Simulation summary

AlZn2CuTe4 in I-42m by r2SCAN+rVV10 => calculated density 5.51 g/cm3, decomposition energy (negative if stable) 0 meV/atom, E_coh 3.12 eV per atom
MnCa2PoO6 in P21/m by r2SCAN+U => calculated density 5.78 g/cm3, decomposition energy (negative if stable) 97 meV/atom, density of states at the Fermi energy 0.13 per eV per atom
WGaLuO6 in P312 by r2SCAN => calculated density 8.19 g/cm3, decomposition energy (negative if stable) 55 meV/atom, E_coh 6.26 eV per atom
NdScO3 in Pnma by r2SCAN => calculated density 6.07 g/cm3, decomposition energy (negative if stable) -47 meV/atom; vs measured: density 6.122 g/cm³ (perovskite, from unit-cell volume)
AuOBr in P21/c by r2SCAN+D4 => calculated density 7.88 g/cm3, decomposition energy (negative if stable) 35 meV/atom
Re3Ti3Si2B in Pm by r2SCAN => calculated density 10.51 g/cm3, decomposition energy (negative if stable) 53 meV/atom, E_coh 6.53 eV per atom, density of states at the Fermi energy 0.44 per eV per atom
CrRaFrF5 in Pmmm by r2SCAN+U+rVV10 => calculated density 6.16 g/cm3, decomposition energy (negative if stable) 127 meV/atom
K2Si2O5 in I213 by r2SCAN => calculated density 2.44 g/cm3, decomposition energy (negative if stable) 80 meV/atom, E_coh 5.46 eV per atom; vs measured: K2Si2O5 (phase not stated): density 2.456 g/cm³ (298 K)
Rh2LaP2 in I4/mmm by r2SCAN => calculated density 8.14 g/cm3, decomposition energy (negative if stable) 77 meV/atom, E_coh 5.48 eV per atom, density of states at the Fermi energy 0.63 per eV per atom
CsScBr3 in P63/mmc by r2SCAN+rVV10 => calculated density 4.31 g/cm3, E_coh 3.83 eV per atom, density of states at the Fermi energy 0.114 per eV per atom
MoCrO4 in Pm by r2SCAN+U => calculated density 5.23 g/cm3, decomposition energy (negative if stable) 63 meV/atom
NbCrN2 in P-6m2, no spin by PBE => calculated density 7.45 g/cm3, E_coh 6.07 eV per atom, density of states at the Fermi energy 0.76 per eV per atom